First-principles data

When RhZn7 intermetallic (Fm-3m) is calculated with r2SCAN, the mean Bader basin volume (Rh) is 17.7 Å³ and the mean Bader basin volume (Zn) is 13.1 Å³.